Sc4CuAg3O8 (space group R-3m); HSE; ρ_calc: 5.274 g/cm^3; average nearest-neighbor distance: 2.037 angstrom; unit cell dimension a: 6.454 angstrom; c: 18.20 angstrom; average nearest-neighbor distance around Cu (CN = 2): 1.898 angstrom; average nearest-neighbor distance around Ag (CN = 2): 2.053 angstrom
Sr2Rh4PdSb3 (space group P-4m2); r²SCAN; bandgap calculated with spin–orbit coupling (SOC): 0.00 eV
Fe3Sc2Si4 (space group P2_1/c); r²SCAN; electron occupation of the 3d subshell per scandium atom: 2.1; scandium 3d band centre (filled states only, Fermi level at zero): -2.63 eV; electron occupation of the 3d subshell per iron atom: 7.0; iron 3d band centre (filled states only, Fermi level at zero): -2.24 eV; electron occupation of the 3p subshell per silicon atom: 3.0; silicon 3p band centre (filled states only, Fermi level at zero): -3.88 eV
KH3P2O6 (space group P21/c); HSE; theoretical minimum vertical gap between the valence and conduction bands: 7.38 eV; bandgap calculated with spin–orbit coupling (SOC): 7.36 eV
InSe (space group Pnnm); r²SCAN; κ_l,avg (300 K): 4.288 W/mK; isotropic average of the lattice thermal conductivity tensor at 300 K in the absence of isotopic disorder: 4.337 W/mK; vs measured: InSe (γ, R3m): thermal conductivity 1.74 W/(m K) (along c)
O12RaSc2Se4 (space group P-1); r²SCAN; convex hull distance ΔE_hull: 0.0 meV per atom; E_coh per atom: 4.81 eV atom⁻¹; ρ_calc: 4.43 g/cm^3; energy of formation including the spin-orbit interaction: -1.981 eV atom⁻¹
BaGd2O4 (space group Pnma), at 600 K; r²SCAN; 50% quantile of the κ_L-weighted phonon frequency distribution: 54 cm⁻¹; 90% quantile of the κ_L-weighted phonon frequency distribution: 131 cm⁻¹
tetragonal spinel Cr2FeO4; r2SCAN+U; shear modulus μ: 71.6 GPa; modulus of elasticity in tension: 191 GPa; Poisson's coefficient ν: 0.34; ρ_calc: 5.02 g/cm^3; bulk modulus (K): 193 GPa; A^U: 0.66; vs measured: Cr2FeO4 (Fd-3m): bulk modulus 203.7 GPa (298 K, adiabatic); Cr2FeO4 (Fd-3m): density 5.09 g/cm³ (293 K); Cr2FeO4 (chromite, spinel, Fd-3m): shear modulus 104.9 GPa (single crystal, 298 K)
BrCl3Sr2 (space group Amm2); r2SCAN+rVV10; d_NN(Sr–Cl): 2.87 angstrom; d_NN(Sr–Br): 3.02 angstrom
AlMn4Mo (space group F-43m); r²SCAN; log-log slope of magnetic moment versus volume: 2.33; bulk modulus (K): 91.7 GPa
La3Cu4Sn2Ge2 (space group Immm), 119Sn Mössbauer spectrum; r²SCAN; δ(Sn) relative to CaSnO3 or SnO2: 1.74 mm/s; quadrupole splitting ΔE_Q of Sn: 1.00 mm/s; principal EFG component V_zz at the Sn site: -10.7 ×10²¹ V/m²; asymmetry parameter of the electric field gradient at Sn: 0.90
CaCl8Na2U (space group P2/m); r2SCAN+U; electron DOS mass m_de: 13 m0; effective density of states for electrons at T = 300 K: 1.2e+21 per cm³; gap to the next-higher conduction band in the same spin channel: 0.00 eV; separation between E_c↑ and E_c↓: 0.93 eV; hole effective mass: 35 m0; hole DOS effective mass: 9.0 m0
As4Nb7 (space group C2/m); r²SCAN; C44: 111 GPa; C55: 98.5 GPa; C66: 112 GPa; C15: -0.7 GPa; C25: 8.9 GPa; C35: 5.1 GPa
LaO9Ta3 (space group Pnma); r²SCAN; ε_inf: 5.16; refraction index: 2.27; linear birefringence: 0.127; below-bandgap Fresnel reflectance: 0.151; optical polarizability: 22.0 Å³ per formula unit; wavenumber of the highest-lying longitudinal polar phonon: 906 cm⁻¹
MgZn4S5 (space group P3m1); HSE; mean atomic volume: 20.5 A^3/atom
ThSc2 (space group R-3m), (0001) surface; r²SCAN; surface energy per unit area: 1.22 J/m²
Ga2In6O8Pt (space group Fm-3m); r²SCAN; d_NN(Ga–O): 1.89 angstrom; d_NN(In–O): 2.26 angstrom; d_NN(Pt–In): 2.54 angstrom
F3N (space group R3m); HSE; theoretical minimum vertical gap between the valence and conduction bands: 9.08 eV
BaO6RhSb (space group P312); r2SCAN + SOC; magnetocrystalline anisotropy energy per unit volume: -5.61 MJ/m³; magneto-crystalline anisotropy energy E_MCA: -4.9 meV per magnetic atom
Ag3F6I2Tc (space group P-1); r²SCAN; E_f: -1.50 eV atom⁻¹
AgCo2 (space group P-3m1), (10-10)-oriented surface, 9.1 Å film; r²SCAN; density of states within about 0.2 eV of the Fermi energy: 0.672 states/eV per atom; spin polarization ratio near the Fermi energy: -63.09 %; maximum local spin moment: 2.093 μB
O3Rb2Se (space group P321); r²SCAN; d_NN(Se–O): 1.69 angstrom; d_NN(Rb–O): 2.76 angstrom
Ge3SSe2Y6 (space group C2/m); GGA-PBEsol; polycrystalline longitudinal sound velocity: 4.888 km s⁻¹; transverse sound velocity v_t of the polycrystalline aggregate: 2.794 km s⁻¹; Debye temperature derived from elastic moduli: 322.6 K
GaSiTe (space group R-3m), holes; r2SCAN + SOC (remark: The undoped crystal's own electrons and holes change the coefficient by 10 μV/K or more up to 10¹⁸ per cm³ at 900 K, and the second set's often at heavier doping and lower temperature too. Those values hang on the gap, and on giving electrons and holes the same relaxation time. r2SCAN usually makes a gap too narrow. HSE06 gives these bands a gap of 1.08 eV); thermoelectric power at 300 K and a carrier density of 1e+18 cm⁻³: 356 μV K⁻¹; thermoelectric power at 300 K and a carrier density of 1e+19 cm⁻³: 173 μV K⁻¹; thermoelectric power at 300 K and a carrier density of 1e+20 cm⁻³: 55 μV K⁻¹